Formula, Functional, Remark, Result
R-3m Tl2O(0001)/Pm-3m BaSnO3(100) interface, r²SCAN+rVV10, -, work of separation 0.710 J m⁻²; minimum atom–atom distance between film and substrate 2.69 Å; interface dipole barrier -0.239 eV
Fm-3m ErAs(100)/Immm Nb3B4(001) interface, r²SCAN+rVV10, -, work of separation 2.35 J m⁻²; minimum atom–atom distance between film and substrate 2.65 Å; work function of the film minus that of the substrate -0.01 eV
"P63/mmc Be(0001)/Pnma Mg2SiO4(100) interface, coincidence cell 2", r²SCAN+rVV10, this method failed a lab check: work of separation, work of separation 0.835 J m⁻²
Fm-3m TbAs(100)/P63/mmc Tb(10-10) interface, r²SCAN+rVV10, -, work of separation 1.65 J m⁻²; minimum atom–atom distance between film and substrate 2.76 Å; work function of the film minus that of the substrate 0.577 eV
P-3m1 MgBr2(0001)/P63/mmc WS2(0001) interface, r²SCAN+rVV10, -, work of separation 0.238 J m⁻²; minimum atom–atom distance between film and substrate 3.54 Å; interface dipole barrier -0.119 eV
I-43m Li3NbO4(100)/C2/m AlNbO4(001) interface, r²SCAN+rVV10, -, work of separation 0.951 J m⁻²; minimum atom–atom distance between film and substrate 1.91 Å; interface dipole barrier -0.605 eV
R-3m B(01-12) on P63mc ZnO(10-10), r²SCAN+rVV10, -, work of separation 2.91 J m⁻²; minimum atom–atom distance between film and substrate 1.43 Å; interface dipole barrier 0.786 eV
Pnma CaH2(011) on I-42d CuGaS2(101), r²SCAN+rVV10, -, work of separation 1.24 J m⁻²; minimum atom–atom distance between film and substrate 1.60 Å; interface dipole barrier -1.37 eV
Pnma SrCaSi(101) on Pna21 ZnSiN2(120), r²SCAN+rVV10, -, work of separation 2.19 J m⁻²; minimum atom–atom distance between film and substrate 2.38 Å; interface dipole barrier -1.55 eV
P31c Si3N4(10-10) on R-3m KErS2(10-14), r²SCAN+rVV10, -, work of separation 1.13 J m⁻²; minimum atom–atom distance between film and substrate 2.11 Å; interface dipole barrier 0.855 eV
P21/m Ta2Se3(10-1)/Pmn21 AgCd2GaS4(100) interface, r²SCAN+rVV10, this method failed a lab check: work of separation, work of separation 0.344 J m⁻²
P4/mmm PdHg(110)/Ia-3 Lu2O3(110) interface, r²SCAN+rVV10, this method failed a lab check: work of separation, work of separation 0.92 J m⁻²
Fd-3m HfMo2(110)/Pbca HfO2(010) interface, r²SCAN+rVV10, this method failed a lab check: work of separation, work of separation 2.79 J m⁻²
F-43m ZnSe(110)/P3121 BaZnO2(01-12) interface, r²SCAN+rVV10, -, work of separation 1.17 J m⁻²; minimum atom–atom distance between film and substrate 1.93 Å; interface dipole barrier 1.06 eV
P4/mmm Sr2Nb5O9(001) on Cmcm TaB(010), r²SCAN+rVV10, -, work of separation 2.62 J m⁻²; minimum atom–atom distance between film and substrate 2.18 Å; work function of the film minus that of the substrate -1.71 eV
P21/m HfTe3(001)/R-3 CaPdF6(01-12) interface, r²SCAN+rVV10, this method failed a lab check: work of separation, work of separation 0.343 J m⁻²